First-principles data

| Compound | Symmetry | Theory | Remark | Magnetic moment [μB/formula unit] |
|---|---|---|---|---|
| NdMn<sub>2</sub>Si<sub>2</sub> | I4/mmm | r²SCAN | other calculations of this phase find no net moment | 7.41 |
| Mg2Al2SbN5 | P21 | r²SCAN | - | 0.00 |
| TaNb<sub>4</sub>Fe | C2/m | PBEsol | - | 0.13 |
| Ta<sub>3</sub>MnRu<sub>4</sub> | P4/mmm | r²SCAN | - | 4.99 |
| ScPt2Al | Fm-3m | r²SCAN | - | 0.00 |
| Cs<sub>2</sub>MnSnCl<sub>6</sub> | Fm-3m | HSE06 | - | 0.00 |
| FeNbS<sub>4</sub> | P-6m2 | r²SCAN | another spin order may be lower | 2.71 |
| NbV<sub>2</sub>MoSe<sub>6</sub> | R3 | RPBE | doubtful; another spin order may be lower | 1.97 |
| Sr2CuRuFe2Si4 | C222 | HSE06 | another spin order may be lower | 6.17 |
| Na<sub>7</sub>SrAl<sub>8</sub>O<sub>15</sub>N | P1 | r²SCAN | - | 0.00 |
| Fe8Ga | P-3m1 | r²SCAN | - | 20.38 |
| MgPd<sub>2</sub>Si | Cmcm | r²SCAN | - | 0.00 |
| LiFeHf<sub>2</sub>O<sub>6</sub> | R3 | HSE06 | another spin order may be lower | 5.0 |
| CuCrTi2S6 | P312 | r²SCAN | - | 0.00 |
| Ti13Pb3 | Pmm2 | r²SCAN | the magnetic order is undecided | 0.00 |
| AgCuV2O4 | No. 187 | HSE06 | doubtful: it relaxed to a cell whose proportions differ from the given one's by over 8%; another spin order may be lower | 4.0 |
| Sb2TeSe2 | P21/c | r2SCAN+rVV10 | - | 0.00 |
| Mg<sub>2</sub>InSbO<sub>6</sub> | R3 | r²SCAN | - | 0.00 |
| Lu<sub>3</sub>Sb<sub>2</sub>Se | Immm | r²SCAN | - | 0.00 |
| CsRb<sub>3</sub>Te<sub>3</sub>S<sub>3</sub> | P1 | r2SCAN+rVV10 | - | 0.00 |
| CaDyV2O6 | P1 | r2SCAN+U | 4f moments left out | 3.0 |
| MnVBi<sub>2</sub>Br<sub>2</sub> | Pm | LDA | not the ground state | 5.59 |
| FeCo<sub>10</sub>Ni | Pmm2 | r²SCAN | another spin order may be lower | 20.79 |
| sodium bismuth fluoride (NaBiF4) | P4/mmm | r²SCAN | - | 0.00 |